Computed values

Within r2SCAN+U, V₂MoO₅ (vanadium molybdenum oxide) [C2/m, #12] is found to have a unit cell volume (Z = 2) of 184.6 Å³.